DFT-r2SCAN run on Pt5SnSi (P4/mmm) finished: atomic volume = 15.9 Å^3/atom
DFT-HSE06 run on C4H8N4O2 (P-1) finished: calculated Eg (direct) = 4.90 eV, bandgap calculated with spin–orbit coupling (SOC) = 4.90 eV